First-principles data

Calculations on purple plague (AuAl2) (space group Fm-3m) with GGA-PBEsol yield a shear modulus of 41 GPa and a Young's modulus of 110 GPa.
With HSE, we obtain for a pair made of a Ti monovacancy and a H interstitial defect in anatase TiO2 (remark: the host may rearrange around v_Ti–H_i(+1); shallow levels aren't counted) a highest stable charge of 1 e.